Simulation summary

- zinc-blende ZnS, Ag substituting for Zn (Ag_Zn): hybrid DFT (HSE06) total magnetic moment in charge state +1 2 Bohr magnetons, total magnetic moment in charge state 0 1 Bohr magnetons, total magnetic moment in charge state -1 0 Bohr magnetons
- EuBiSb (Cmcm): r2SCAN+rVV10 abs(C_Q) for Bi 698 MHz, highest Bi NQR frequency 116 MHz, V_zz(Sb) -38.4 ×10²¹ V/m², antimony electric field gradient (EFG) asymmetry parameter 0.39, abs(C_Q) for Sb 505 MHz, highest Sb NQR frequency 147 MHz
- Cu4AuZn8 (I4/mmm): DFT (r2SCAN) shear modulus 52.1 GPa, modulus of elasticity 135 GPa, Poisson ratio (ν) 0.30, mass density 9.11 g/cm^3, B 111 GPa, universal anisotropy index (5G_V/G_R + K_V/K_R − 6) 0.37
- Zn4Al2Te5 (I4_1/amd): hybrid DFT (HSE06) calculated E_g (direct) 0.36 eV, calculated band gap including spin-orbit coupling 0.35 eV
- WSi2N4 on MoSeTe: r2SCAN+rVV10 with HSE06 band edges (remark: this method failed a lab check: barrier for holes) VBO (MoSeTe relative to WSi2N4) 0.755 eV
- In2Al2N3P (Cm), +1.5% uniaxial deformation along [001]: PET-OMat-S+D3(BJ) (machine-learned potential) min. optical phonon freq. at Γ (imag. as negative) 84.60 cm⁻¹
- Li2HgI4 (I-42m): r2SCAN+rVV10 conduction-band effective mass 0.52 mₑ
- AcN (R3m): Meep, on r2SCAN with the gap of HSE06 wire-grid polarisation extinction ratio for 193 nm light 36.8 dB, transmission of the wire grid at 193 nm 23 %
- Y2NiZn (Amm2): DFT (r2SCAN) density of states at the Fermi energy 0.85 per eV per atom
- VSn3S4Te4 (P3m1): r2SCAN+rVV10 density of states N(E) averaged over approximately E_F ± 0.4 eV 0.381 states/eV per atom, spin polarisation in the vicinity of the Fermi level 31.20 %, largest on-site spin moment 1.641 Bohr magnetons
- CuAl (Cmcm): DFT (r2SCAN) phonon cutoff energy 43 meV
- Hf6ZrAl (Amm2): DFT (r2SCAN) calculated E_gap 0.0 eV
- scheelite-type YVO4 (I41/a), V on Y's site: hybrid DFT (HSE06) (+2/+1) charge transition level above the VBM 1.32 eV, (+2/+1) charge transition level below the CBM 3.08 eV, (+1/0) charge transition level above the VBM 1.85 eV, donor ionization energy (+1/0) 2.55 eV, acceptor ionization energy (0/-1) 3.20 eV, (0/-1) charge transition level below the CBM 1.20 eV
- Mg2Mn(PO4)2 (P2_1/c): r2SCAN+U and HSE06 static dielectric constant 6
- Mg3Se2S (Cc): r2SCAN+rVV10 C11 84.9 GPa, C12 41.6 GPa, C13 35.6 GPa, C22 84.7 GPa, C23 35.8 GPa, C33 90.5 GPa
- Li4Zr3S8 (R-3m): DFT (r2SCAN) net spin moment 0.0 μB/atom
- Fe3OF5 (C2/m): r2SCAN+U per-axis rms displacement of Fe atoms from equilibrium at 298 K 0.079 angstrom, per-axis rms displacement of O atoms from equilibrium at 298 K 0.092 angstrom, per-axis rms displacement of F atoms from equilibrium at 298 K 0.103 angstrom
- Sr5Rh2Ag2 (Cmce): DFT (r2SCAN) density of states at the Fermi energy 0.51 per eV per atom
- Zn0.375Mg0.625Se/In0.3125Al0.6875As0.9375Sb0.0625 on InP(110): HSE06 + spin-orbit coupling (remark: this method failed a lab check: barrier for electrons) CBO (In0.3125Al0.6875As0.9375Sb0.0625 relative to Zn0.375Mg0.625Se) 0.041 eV
- Hg2(AsO4)F (C2/c), Co substituting for Hg (Co_Hg), Wyckoff site 8f, x = 0.15, y = 0.39, z = 0.84: r2SCAN with HSE06 band edges spectral width of the emission at T = 300 K (h⁺ capture, initial q = 0) 0.51 eV
- 1T-titanium disulfide (P-3m1), native Ti interstitial (Ti_i): r2SCAN+rVV10 with HSE06 band edges (remark: further charges may be stable; Its formation energy is below zero at every Fermi level, so either the crystal takes up this defect in bulk, or a competing phase that would limit it isn't listed) (+1/0) charge transition level above the VBM 0.62 eV, donor ionization energy (+1/0) 0.00 eV
- Ba2Ir4Sn3Sb (P-4m2): DFT (r2SCAN) bulk resistivity times mean free path along the axis where the product is largest 103 ×10⁻¹⁶ Ω m²
- LiPtIn2 (Fm-3m): DFT (r2SCAN) density of states at the Fermi energy 0.23 per eV per atom
- YbZrAs2 (R-3m): DFT (r2SCAN) real part of the relative permittivity at 633 nm 6.5, imaginary part of the dielectric constant at a wavelength of 633 nm 13